Simulation summary

| Crystal | Symmetry | Functional | Mass density [g cm⁻³] |
|---|---|---|---|
| Hf<sub>6</sub>FeZn<sub>2</sub> | P-62m, No. 189 | r2SCAN meta-GGA | 12.1 |